DFT results

r²SCAN shifted to the HSE06 gap gives ZrSnO₄ (space group #65) an index of refraction along a at a wavelength of 589 nm of 1.98, an index of refraction along b at a wavelength of 589 nm of 2.00 and a refractive index nc at 589 nm of 2.10.
r²SCAN shifted to the HSE06 gap gives Rb₃Y₂ScO₆ (space group #12) a RI (λ = 589 nm, ⊥ ab plane) of 1.83, an index of refraction along a at a wavelength of 589 nm of 1.89 and an index of refraction along b at a wavelength of 589 nm of 1.89.
r2SCAN gives Cs4Au2O (space group C2/m) a mean Bader atomic volume of cesium of 38.1 Å3, a mean Bader atomic volume of gold of 46.6 Å3 and a mean Bader atomic volume of oxygen of 20.1 Å3.
r2SCAN predicts that Cu₅Au₂Si (space group #139) has a mean Bader atomic volume of copper of 11.1 Å3, a mean Bader atomic volume of gold of 18.1 Å3 and a mean Bader atomic volume of silicon of 13.3 Å3.
PBEsol predicts that Ca₂Th₄P₅ (space group #164) has an atomic volume of 26.5 Å^3/atom.
vdW-DF2 predicts that Na₂CuSbS₄ (space group #38) (+3% biaxial strain in the (001) plane, other dimensions held) (remark: doubtful) has a density of states within about 0.2 eV of the Fermi energy of 0.769 states/eV per atom.
PBE0 predicts that the C(N)-B(Si) associate in beta-Si₃N₄ (space group #176) has a binding energy Eb ((B(Si)–C(N))• formed from B(Si)× + C(N)•, positive if bound) of 1.23 eV, a binding energy Eb ((B(Si)–C(N))× formed from B(Si)′ + C(N)•, positive if bound) of 0.86 eV, a binding energy Eb ((B(Si)–C(N))′ formed from B(Si)′ + C(N)×, positive if bound) of 0.31 eV and a binding energy Eb ((B(Si)–C(N))′′ formed from B(Si)′ + C(N)′, positive if bound) of -0.76 eV.
PBEsol predicts that Cd₃Ga₂ (space group #164) (on the lattice of Ag3Ga2) has a lowest ω_opt(Γ) (< 0 if imaginary) of 55.65 1/cm.
MACE-MPA-0 (machine-learned potential) predicts that NbNi₃ (space group #194) has a lowest ω_opt(Γ) (< 0 if imaginary) of 112.2 1/cm.
r2SCAN gives LaMnN₂ (space group #59) a hole effective mass along c of 1.1 m_0, an a-axis hole effective mass of 4.6 m_0 and a hole eff. mass (b direction) of 6.9 m_0.
r²SCAN+rVV10 with HSE06 band edges predicts that a cobalt disilicide (110)/AlGaN₂(100) [wurtzite (11-20)] stack (remark: this method failed a lab check: a barrier's change between two metals on one substrate) has a φBn of 1.39 eV and a φBp of 3.00 eV.
r²SCAN+rVV10 predicts that SbS₂F₆ (space group #14) has a density of 3.56 g/cc, an energy relative to competing phases of 10 meV/atom and an atomization energy per atom of 3.46 eV per atom.
r2SCAN predicts that La₃ScIn₄ (space group #123) has a DOS at EF of 0.56 per eV per atom.
r2SCAN gives Zr3MnO (space group Pm-3m) (-2% uniaxial strain along [110]) a lowest ω_opt(Γ) (< 0 if imaginary) of 141.1 1/cm.
rVV10 gives InGa₅Se₅S (space group #8) (at 2 GPa) (remark: without LO-TO splitting) a maximum zone-center phonon frequency (no LO-TO splitting) of 313 1/cm.
HSE06 gives the (1 1 0) facet of La₂RhPdGe₄ (space group #38) (7.7 Å film) a vacuum work function of 3.66 eV.